GaAlSe₃ (Cmc2₁)
functional: HSE06+D3
conventional cell volume (20 atoms): 436.4 Å³

spinel germanium(IV) nitride
functional: r2SCANh
conventional cell volume (Z = 8): 548.2 Å³

Ti4AlGe7 (I-4m2)
functional: r2SCAN
conventional cell volume (Z = 2): 381.8 Å³
volume per atom: 15.91 Å³

TiNbRu (I4mm)
functional: r2SCAN+SOC
conventional cell volume (6 atoms): 94.76 Å³

Ag₂ZnSiSe₄ (Pmn2₁)
functional: HSE06
conventional cell volume (16 atoms): 391.2 Å³

GaTeCl (Pnnm)
functional: r2SCAN
conventional cell volume: 362.2 Å³
number of formula units Z: 4

YLu₇N₄Bi₄ (I4̄2m)
functional: PBEsol
conventional cell volume (32 atoms): 687.3 Å³

face-centered cubic potassium metal
functional: PET-MAD-S 1.6 (machine-learned potential)
conventional cell volume: 306.8 Å³
number of atoms in the cell: 4

platinum diarsenide (Pa3̄)
functional: r2SCAN+D4
conventional cell volume (Z = 4): 214.8 Å³

TiTaW₂ (Pmmm)
functional: r2SCAN+SOC
conventional cell volume: 65.56 Å³
number of atoms in the cell: 4

ZnGe₇As₂ (I4̄m2)
functional: r2SCAN
conventional cell volume (20 atoms): 455.2 Å³
volume per atom: 22.76 Å³

Sr2CdAl7 (P-4m2)
functional: SevenNet-0 (machine-learned potential)
conventional cell volume (10 atoms): 229.9 Å³
volume per atom: 22.99 Å³